First-principles data

MnNiP6 (space group C2/m, #12) was studied in r2SCAN, where its electrons per atom (filled shells, Mn 3d) equals 6.0, its band centre from the Fermi level (filled shells, Mn 3d) equals -2.05 eV, its electrons per atom (filled shells, Ni 3d) equals 8.7, its band centre from the Fermi level (filled shells, Ni 3d) equals -3.35 eV, its electrons per atom (filled shells, P 3p) equals 3.4 and its band centre from the Fermi level (filled shells, P 3p) equals -4.42 eV.
Y2RhGa (space group P21/m) was studied in r2SCAN, where its electrons per atom (filled shells, Ga 4p) equals 2.3 and its band centre from the Fermi level (filled shells, Ga 4p) equals -2.02 eV.